1. CaRh6SiP3 (space group P-6m2): r2SCAN average interband ε₂ between 800 and 2500 nm 29
2. MgCu5Ge2 (space group P4/mmm): r2SCAN average interband ε₂ between 800 and 2500 nm 31
3. tetragonal Ta2NbMn (space group P4/mmm): r2SCAN average interband ε₂ between 800 and 2500 nm 34
4. tetragonal Cr4Mn5Al (space group P4/mmm): r2SCAN average interband ε₂ between 800 and 2500 nm 22
5. La3RhPd2 (space group Cmmm): r2SCAN average interband ε₂ between 800 and 2500 nm 13
6. monoclinic Y6InP2S3 (space group C2/m): r2SCAN average interband ε₂ between 800 and 2500 nm 16
7. monoclinic La4Bi2N2S (space group C2/m): r2SCAN+rVV10 average interband ε₂ between 800 and 2500 nm 3.3
8. tetragonal La2Cu3InGe4 (space group P-4m2): r2SCAN average interband ε₂ between 800 and 2500 nm 32